| crystal | symmetry | case | method | remark | result |
|---|---|---|---|---|---|
| InAlP2 | I-42d | electrons | HSE06 + spin-orbit coupling | - | thermopower S with 1e+18 carriers/cm³ at 300 K -389 uV/K; thermopower S with 1e+19 carriers/cm³ at 300 K -204 uV/K; thermopower S with 1e+20 carriers/cm³ at 300 K -102 uV/K; thermopower S with 1e+21 carriers/cm³ at 300 K -33 uV/K |
| As2Se2S | #166 | conduction electrons | HSE06 + spin-orbit coupling | - | thermopower S with 1e+18 carriers/cm³ at 300 K -292 uV/K; thermopower S with 1e+19 carriers/cm³ at 300 K -134 uV/K; thermopower S with 1e+20 carriers/cm³ at 300 K -85 uV/K |
| CdZnTeSe | #9 | p-type transport | r2SCAN + spin-orbit coupling | - | thermopower S with 1e+18 carriers/cm³ at 300 K 421 uV/K; thermopower S with 1e+19 carriers/cm³ at 300 K 240 uV/K; thermopower S with 1e+20 carriers/cm³ at 300 K 115 uV/K; thermopower S with 1e+21 carriers/cm³ at 300 K 38 uV/K |
| Li2MgBr4 | Cmmm | electrons | HSE06 + spin-orbit coupling | - | thermopower S with 1e+18 carriers/cm³ at 300 K -346 uV/K; thermopower S with 1e+19 carriers/cm³ at 300 K -162 uV/K; thermopower S with 1e+20 carriers/cm³ at 300 K -45 uV/K |
| SrMgP2O7 | #14 | conduction electrons | HSE06 + spin-orbit coupling | - | thermopower S with 1e+18 carriers/cm³ at 300 K -400 uV/K; thermopower S with 1e+19 carriers/cm³ at 300 K -210 uV/K; thermopower S with 1e+20 carriers/cm³ at 300 K -67 uV/K |
| zirconium sulfide ZrS2 | #186 | conduction electrons | r2SCAN + spin-orbit coupling | The undoped crystal's own electrons and holes change the coefficient by 10 μV/K or more up to 10¹⁸ per cm³ at 900 K, and the second set's often at heavier doping and lower temperature too. Those values hang on the gap, and on giving electrons and holes the same relaxation time. r2SCAN usually makes a gap too narrow. HSE06 gives these bands a gap of 1.77 eV | thermopower S with 1e+18 carriers/cm³ at 300 K -674 uV/K; thermopower S with 1e+19 carriers/cm³ at 300 K -476 uV/K; thermopower S with 1e+20 carriers/cm³ at 300 K -281 uV/K; thermopower S with 1e+21 carriers/cm³ at 300 K -102 uV/K |
| scandium gallium aluminum oxide ScGaAl2O6 | #15 | conduction electrons | HSE06 + spin-orbit coupling | - | thermopower S with 1e+18 carriers/cm³ at 300 K -384 uV/K; thermopower S with 1e+19 carriers/cm³ at 300 K -194 uV/K; thermopower S with 1e+20 carriers/cm³ at 300 K -62 uV/K |
| LaCuMg2S4 | Cmcm | electrons | r2SCAN + spin-orbit coupling | - | thermopower S with 1e+18 carriers/cm³ at 300 K -409 uV/K; thermopower S with 1e+19 carriers/cm³ at 300 K -219 uV/K; thermopower S with 1e+20 carriers/cm³ at 300 K -75 uV/K; thermopower S with 1e+21 carriers/cm³ at 300 K -19 uV/K |